Simulation summary

r2SCAN+U predicts that V3O5F (space group Pc, monoclinic) has a density of states effective mass for electrons of 5.8 m0, an electron effective density of states (Nc) at 300 K of 3.5e+20 cm⁻³, an energy offset of the next same-spin conduction band of 0.00 eV, a separation between the spin-up and spin-down conduction band minima of 1.04 eV, an effective mass (holes) of 14 m0 and a hole density-of-states effective mass of 12 m0.
r2SCAN+U gives CoGaF5 (space group C2/c, monoclinic) a maximum spin moment within an atomic sphere of 2.61 Bohr magnetons.